{"formula": "Ag3ZnCu2Y6", "sg": "I4mm, No. 107", "xc": "r²SCAN", "volume of the conventional unit cell (Z = 2) [Å³]": 542.5}
{"formula": "SnSr2", "sg": "P-62m, No. 189", "xc": "GGA-PBE", "unit-cell volume [Å³]": 351.4, "number of atoms in the cell": 9}
{"formula": "BiPt16Sb", "sg": "C2/m, No. 12", "xc": "PET-OMat-S (machine-learned potential)", "cell volume [Å³]": 589.7, "number of atoms in the cell": 36}
{"formula": "BiSbS3", "sg": "R3m, No. 160", "xc": "PBE+D3(BJ)", "unit cell volume (hexagonal axes, Z = 3) [Å³]": 367.2}
{"formula": "B2 CoHf", "sg": "Pm-3m, No. 221", "xc": "BLYP", "unit-cell volume (Z = 1) [Å³]": 32.84, "volume per atom [Å³]": 16.42}
{"formula": "Li3PTeSe3", "sg": "Cm, No. 8", "xc": "BLYP", "unit-cell volume (16 atoms) [Å³]": 422.2, "volume per atom [Å³]": 26.39}
{"formula": "AgPd5", "sg": "P4/mmm, No. 123", "xc": "PET-OMat-S (machine-learned potential)", "unit cell volume [Å³]": 94.14, "number of atoms in the cell": 6, "volume per atom [Å³]": 15.69}
{"formula": "rhombohedral antimony", "xc": "GGA-PBEsol", "volume of the conventional unit cell (hexagonal axes, 6 atoms) [Å³]": 178.9, "volume per atom [Å³]": 29.81}
{"formula": "CaSr4O5", "sg": "I4/m, No. 87", "xc": "HSE", "cell volume [Å³]": 329.2, "number of formula units Z": 2}
{"formula": "Mo2HfO6", "sg": "P21/c, No. 14", "xc": "r²SCAN", "volume of the unit cell [Å³]": 826.6, "number of atoms in the cell": 72}
{"formula": "TiSe2 (titanium diselenide)", "sg": "R-3m, No. 166", "xc": "r²SCAN+D4", "conventional cell volume (hexagonal axes, 9 atoms) [Å³]": 220.7, "volume per atom [Å³]": 24.52}
{"formula": "AlSb (aluminum antimonide)", "xc": "GGA-PBEsol", "unit cell volume [Å³]": 234.7, "number of formula units Z": 4, "volume per atom [Å³]": 29.34}
{"formula": "Ho2Ge2O7 pyrogermanate", "xc": "r²SCAN", "volume of the unit cell [Å³]": 567.2, "number of atoms in the cell": 44, "volume per atom [Å³]": 12.89}
{"formula": "MnYGe", "sg": "P-62m, No. 189", "xc": "r²SCAN", "volume of the unit cell [Å³]": 180.2, "number of formula units Z": 3}
{"formula": "Ta4Ba5O15", "sg": "P-3m1, No. 164", "xc": "HSE", "unit cell volume [Å³]": 344.4, "number of formula units Z": 1}
{"formula": "ZrRbKClI3Br2", "sg": "P1, No. 1", "xc": "PBE0", "conventional cell volume [Å³]": 363.3, "number of atoms in the cell": 9}
{"formula": "skippenite (Bi2Se2Te)", "sg": "R-3m, No. 166", "xc": "rev-vdW-DF2", "conventional cell volume (hexagonal axes, Z = 3) [Å³]": 461.8}
{"formula": "ScInRb2S4", "sg": "P2/m, No. 10", "xc": "GGA-PBEsol", "unit-cell volume (Z = 1) [Å³]": 194.0}
{"formula": "CaC2-type barium peroxide", "xc": "PBE+D3", "volume of the unit cell (Z = 2) [Å³]": 101.5, "volume per atom [Å³]": 16.91}
{"formula": "Mo3O7F2", "sg": "Ama2", "xc": "r²SCAN", "volume of the unit cell [Å³]": 674.4, "number of formula units Z": 4}
{"formula": "NbTa2B3S2", "sg": "P3m1, No. 156", "xc": "r²SCAN+rVV10", "conventional cell volume [Å³]": 108.6, "number of atoms in the cell": 8}
{"formula": "Mg3Ag", "sg": "P63/mmc, No. 194", "xc": "MACE-MPA-0 (machine-learned potential)", "unit-cell volume (Z = 2) [Å³]": 162.4, "volume per atom [Å³]": 20.30}
{"formula": "ε-dititanium nitride", "xc": "GGA-PBEsol", "unit-cell volume [Å³]": 72.18, "number of formula units Z": 2, "volume per atom [Å³]": 12.03}
{"formula": "ScAlN2", "sg": "P4/mmm", "xc": "PET-MAD-S 1.6 (machine-learned potential)", "unit-cell volume [Å³]": 39.82, "number of formula units Z": 1, "volume per atom [Å³]": 9.955}
{"formula": "ZrHfSi2O8", "sg": "I-4m2, No. 119", "xc": "r²SCAN", "conventional cell volume (24 atoms) [Å³]": 259.7}
{"formula": "AgIrY3", "sg": "Fmmm, No. 69", "xc": "r²SCAN", "unit cell volume [Å³]": 979.2, "number of formula units Z": 8}
{"formula": "A15 Nb3Si", "sg": "Pm-3n", "xc": "r²SCAN", "conventional cell volume [Å³]": 132.5, "number of formula units Z": 2, "volume per atom [Å³]": 16.56}
{"formula": "Ca4Cl5F3", "sg": "P-43m", "xc": "PET-MAD-S 1.6 (machine-learned potential)", "unit cell volume [Å³]": 252.7, "number of formula units Z": 1}
{"formula": "ZnCsP", "sg": "P-6m2, No. 187", "xc": "r²SCAN", "cell volume V (Z = 1) [Å³]": 84.75, "volume per atom [Å³]": 28.25}
{"formula": "Co4La2Ge3As", "sg": "P4mm, No. 99", "xc": "r²SCAN", "conventional cell volume [Å³]": 172.2, "number of formula units Z": 1}
{"formula": "C26H26O2N10S14", "sg": "P-1, No. 2", "xc": "HSE06+D3", "volume of the conventional unit cell [Å³]": 992.9, "number of atoms in the cell": 78}
{"formula": "Ta3O6N", "sg": "Pa-3", "xc": "HSE", "cell volume (40 atoms) [Å³]": 748.4}